Computed values

| Compound | Space group | Case | Functional | RT width of the acceptor PL band [eV] | Total Huang-Rhys (HR) factor of the defect centre |
|---|---|---|---|---|---|
| ZnP2I | P21/c | Si on P's site | the study of a defect (r2SCAN+rVV10, along one configuration coordinate) | 0.39 | 40.8 |